Computed values

Crystal & Symmetry & Theory & Energy above the ground-state hull [meV per atom] & Crystal binding energy relative to isolated atoms [eV/atom] & Mass density [g/cc] \\
\hline
Rb6CdBr8 & Fm-3m & r2SCAN+rVV10 & 37 & 2.99 & 3.41 \\